Computed values

| Formula | Space group | System | Theory | Remark | Result |
|---|---|---|---|---|---|
| Ca2MgRh2In3 | Cm | - | DFT (r2SCAN) | - | minimum Mg–Rh interatomic distance 2.73 Å; minimum Rh–In interatomic distance 2.73 Å; minimum Ca–Rh interatomic distance 2.93 Å |
| orthorhombic Mn3Sc2 | Cmce, #64 | - | DFT (r2SCAN) | - | principal EFG component Vzz at the Sc site -1.30 ×10²¹ V/m²; η of the EFG at Sc 0.25; Sc NQCC (absolute value) 6.94 MHz; highest NQR transition frequency for Sc 1.48 MHz |
| YVO4 | Cmcm | interstitial H | hybrid DFT (HSE06) | - | (0/+) defect level above the top of the valence band 3.22 eV; (0/+) defect level below the bottom of the conduction band 1.66 eV |
| trigonal FLiP | P-3m1, #164 | - | r2SCAN+rVV10 | - | hole effective mass mh* in the (001) plane 2.0 mₑ; c-axis hole effective mass 25 mₑ |
| tetragonal Al4FeNiRu2 | P4mm, #99 | - | DFT (PBEsol) | - | single-crystal elastic constant C13 140.4 GPa; single-crystal elastic constant C33 324.3 GPa; single-crystal elastic constant C44 129.1 GPa; largest on-site spin moment 0.515 μ_B; Voigt-Reuss-Hill Poisson ratio ν_VRH 0.266; longitudinal wave velocity of the polycrystalline aggregate 6.954 km/s |
| tetragonal HfMnN2 | I4_1/amd, #141 | - | DFT (r2SCAN) | - | principal EFG component Vzz at the Mn site 4.27 ×10²¹ V/m²; η of the EFG at Mn 0.00; Mn NQCC (absolute value) 34.0 MHz; highest NQR transition frequency for Mn 10.2 MHz; principal EFG component Vzz at the Hf site 6.17 ×10²¹ V/m²; η of the EFG at Hf 0.00 |
| Sc3GeN | P4/mbm | - | DFT (r2SCAN) | - | per-axis rms displacement of Sc atoms from equilibrium at 0 K 0.046 Å; per-axis rms displacement of Ge atoms from equilibrium at 0 K 0.044 Å; per-axis rms displacement of N atoms from equilibrium at 0 K 0.054 Å |
| Zn2SnSe2S2 | C2 | - | SG4 | - | direction-averaged hole mass mh (harmonic mean) 0.315 mₑ; energy of mixing ΔE_mix (reference states: Zn2SnSe4 and Zn2SnS4, both in space group I-42m) 3.571 meV per atom |
| monoclinic C3H3BrN2O3 | P2_1/m, #11 | - | rVV10 | - | G_Hill 6.79 GPa; VRH Young's modulus 17.61 GPa; Voigt-Reuss-Hill Poisson ratio ν_VRH 0.296 |
| orthorhombic FeO4Os | Pnc2, #30 | - | HSE06 fit to orders, Monte Carlo | classical, and 1140 K with the quantum factor | Néel temperature from HSE06 energy mapping 735 K |
| cubic GaNi6Y12 | Im-3, #204 | - | DFT (r2SCAN) | - | plasma frequency 1.56 eV; rms electron group velocity at EF 1.56 ×10⁵ m/s; bulk resistivity × electron mean free path 34.8 ×10⁻¹⁶ Ω m²; degree of transport spin polarisation -11 % |
| SrCa3Hf4O12 | Pm | holes | r2SCAN + spin-orbit coupling | - | Seebeck coefficient (1e+18 cm⁻³ doping, 900 K) 857 μV/K; Seebeck coefficient (1e+19 cm⁻³ doping, 900 K) 659 μV/K; Seebeck coefficient (1e+20 cm⁻³ doping, 900 K) 461 μV/K; Seebeck coefficient (1e+21 cm⁻³ doping, 900 K) 269 μV/K |
| tetragonal GeO8ScSiTa | I-4m2, #119 | - | DFT (r2SCAN) | - | atomic volume 10.8 Å³/atom |
| monoclinic HfS5SeZr | Pm, #6 | electrons | HSE06 + spin-orbit coupling | - | maximum power factor per unit relaxation time (PF/τ) at 300 K 13 ×10¹⁰ W/(m K² s); maximum power factor per unit relaxation time (PF/τ) at 600 K 37 ×10¹⁰ W/(m K² s); maximum power factor per unit relaxation time (PF/τ) at 900 K 63 ×10¹⁰ W/(m K² s) |
| tetragonal Cs4Te4V | P4_2/nmc, #137 | - | r2SCAN + spin-orbit coupling | - | local orbital moment on V for spin quantisation along the c axis -0.040 μ_B; local orbital moment on Te for spin quantisation along the c axis 0.004 μ_B; orbital magnetic moment of vanadium with spins along the a axis -0.021 μ_B; orbital magnetic moment of tellurium with spins along the a axis 0.005 μ_B |
| hexagonal Ag6MgZn | P-6m2, #187 | - | DFT (r2SCAN) | - | avg. Bader charge (Mg) 1.57 e; avg. Bader charge (Ag) -0.32 e; avg. Bader charge (Zn) 0.34 e |